Simulation summary

orthorhombic YNi₂Sn (space group Pmma, no. 51) by DFT (r2SCAN) -> permittivity at 633 nm (ε1) -3.7, permittivity at 633 nm (ε2) 18
Al6Sb5As (space group Cm) by DFT (PBEsol) (remark: doubtful) -> mean electron mass 0.11 electron masses
tetragonal MgTiN₂ (space group I4₁/amd, no. 141), (001) face, N-terminated, with MgTi beneath by DFT (r2SCAN) -> surface energy 1.31 J/m²
monoclinic Ag₂Mo₂O₅(SeO₃)₂ (space group C2/c, no. 15) by hybrid DFT (HSE06) -> calculated least direct gap 3.21 eV, calculated band gap with spin-orbit coupling 3.14 eV